Calculated properties

When TaTi₂W₂ [I4/mmm] is calculated with r2SCAN+SOC, the unit-cell volume is 166.5 Å³ and the number of atoms in the cell is 10. We ran PBE+D3(BJ) on Al₂SeTe [R3m] and found that its conventional cell volume (hexagonal axes) is 329.2 Å³ and its number of formula units Z is 3. When GaNi₂RhSc₄ [R3̄m] is calculated with GGA-PBEsol, the unit cell volume (hexagonal axes) is 391.8 Å³, the number of formula units Z is 3 and the volume per atom is 16.32 Å³. When I₂La₂MgSi₂ [Immm] is calculated with r2SCAN+rVV10, the unit-cell volume is 404.7 Å³ and the number of atoms in the cell is 14.